Within DFT (r2SCAN), orthorhombic In<sub>6</sub>Mg<sub>5</sub>Ca in No. 71 is found to have a shear modulus G of 20.1 GPa, a Young's modulus E of 52.4 GPa, a Poisson's ratio of 0.30, a crystallographic density D<sub>x</sub> of 4.99 g/cm³, a hydrostatic bulk modulus of 44.5 GPa and a universal anisotropy factor A<sub>U</sub> of 0.17. Al7CrW12O48 in P1 was studied in DFT (r2SCAN), where its mean atomic volume equals 15.5 Å³ per atom. AgAu6Ge in P4/mmm was studied in DFT (r2SCAN), where its per-atom electron population of the occupied Ge(4p) states equals 2.8 and its Ge 4p-band center vs. E<sub>F</sub> (occupied states) equals -4.07 eV. cubic Zn<sub>2</sub>V<sub>3</sub>N in No. 213 was studied in DFT (r2SCAN), where its slope of ω(P) for the highest-energy phonon equals 5.2 cm-1/GPa, its Grüneisen parameter of the highest-frequency mode equals 1.75, its minimum of −∂ln ω<sub>i</sub>/∂ln V over modes with ω<sub>i</sub> ≥ 50 cm-1 equals 1.19 and its volumetric elastic modulus equals 209 GPa. Within r2SCAN+rVV10, trigonal Y<sub>3</sub>SBr<sub>7</sub> in No. 156 is found to have an electron band mass of 1.40 mₑ. orthorhombic AlGd<sub>3</sub>O<sub>6</sub> in No. 36 was studied in r2SCAN+rVV10, with HSE06's ε∞, where its maximum electromechanical coupling coefficient k_t² equals 0.2 %, its maximum piezoelectric voltage constant g<sub>33</sub> equals 18.5 mV m/N, its (e<sub>31</sub>,f²/ε)_max equals 1.1 GPa and its maximum thickness-shear electromechanical coupling coefficient k² equals 1.4 %. Within DFT (r2SCAN), tetragonal HfGaSbO<sub>6</sub> in No. 102 is found to have an energy above the ground-state hull of 35 meV atom⁻¹, a cohesive energy per atom of 5.63 eV per atom, a crystallographic density D<sub>x</sub> of 7.55 g/cm³ and a formation energy with SOC of -2.425 eV per atom. Within r2SCAN + spin-orbit coupling, conduction-band electrons in monoclinic Ti<sub>2</sub>CaO<sub>5</sub> in No. 5 is found to have a Seebeck coefficient α for a doping density of 1e+18/cm³ at 600 K of -631 μV K⁻¹, a Seebeck coefficient α for a doping density of 1e+19/cm³ at 600 K of -433 μV K⁻¹, a Seebeck coefficient α for a doping density of 1e+20/cm³ at 600 K of -241 μV K⁻¹ and a Seebeck coefficient α for a doping density of 1e+21/cm³ at 600 K of -88 μV K⁻¹.